First-principles data

## orthorhombic Yb$_{2}$Ag$_{3}$RuSi$_{4}$ in C222, orthorhombic
r²SCAN results
mean distance from Ag to its 4 nearest neighbours: 2.576 Å

## triclinic Ti$_{5}$O$_{9}$ in P1, triclinic
r2SCAN+U and HSE06 results
largest shear thickness coupling k2: 4.2 %
largest clamped film e31f: 1.22 C/m²
largest harvesting figure: 5.2 GPa

## tetragonal MgZnS$_{2}$ in P-4m2, tetragonal, point defect H$_{i}$
DD-RSH-CAM results
transition level above valence band (+1/-1): 2.99 eV
transition level below conduction band (+1/-1): 1.72 eV

## HfZrNi3 in Cmc21
r2SCAN+rVV10 results
volume: 14.9 Å³/atom

## P63/mmc BN(0001) on P-3m1 CaMg2N2(10-11), fit 3
r2SCAN+rVV10 results
work of separation: 0.595 J/m²
shortest distance across: 1.60 Å
interface dipole: 0.519 eV

## tetragonal SrPdN in P4$_{2}$/mmc, tetragonal
r²SCAN results
absorption of a small sphere in water (400 to 700 nm): 22 μm²/μm³
absorption of a small sphere in water (700 to 1350 nm): 14 μm²/μm³

## Si$_{1-x}$Ge$_{x}$ (x = 0.255) in Fd-3m, cubic, random alloy
HSE06 results
calculated band gap: 1.09 eV

## monoclinic ZnTiAs$_{2}$O$_{6}$ in Pm, monoclinic
r²SCAN results
hole mass (along b): 2.3 m_e
hole mass (at 7° from c): 3.0 m_e
hole mass (at 7° from the normal to the bc plane): 11 m_e

## triclinic CaMn$_{4}$O$_{8}$ in P-1, triclinic
r2SCAN+U results
volume: 12.7 Å³/atom

## TiGe2 on CdSe(000-1)
r2SCAN with HSE06 band edges results
remark: this method failed a lab check: a barrier's change between two contacts on one III–V crystal; this method failed a lab check: a barrier's change between two nitrides or other such compounds on Si or Ge
electron barrier: 0.312 eV
hole barrier: 1.10 eV

## tetragonal MgNiPt$_{6}$ in P4/mmm, tetragonal
r²SCAN results
calculated band gap: 0.00 eV

## tetragonal zinc gallium selenide (ZnGa$_{2}$Se$_{4}$) in P-42m, tetragonal
r2SCAN shifted to the HSE06 gap results
calculated onset above band gap: 0.07 eV
onset of direct absorption at 10 per μm: 3.24 eV
direct absorption at 589 nm: 0.00 per μm
efficiency of an ideal solar cell 0.5 μm thick by direct absorption: 16.9 %

## Sr2P in Pnnm
GAM results
density of states within about 0.2 eV of the Fermi level: 0.941 states/eV per atom

## monoclinic BaErF$_{5}$ in C2/c, monoclinic
r²SCAN results
field gradient Vzz (Ba): 5.45 ×10²¹ V/m²
field gradient's asymmetry (Ba): 0.82
quadrupole coupling size (Ba): 31.1 MHz
highest NQR line (Ba): 17.2 MHz

## orthorhombic CaCo$_{2}$Sb$_{2}$O$_{8}$ in Cmc2$_{1}$, orthorhombic
r2SCAN+U results
largest atomic moment: 2.57 μB
magnetisation: 0.00 T
lead of parallel spins over the best other order: -8 meV per magnetic atom

## triclinic C$_{14}$H$_{12}$N$_{2}$Se$_{4}$ in P-1, triclinic, 2 GPa
r2SCAN+D3(BJ) results
volume: 10.6 Å³/atom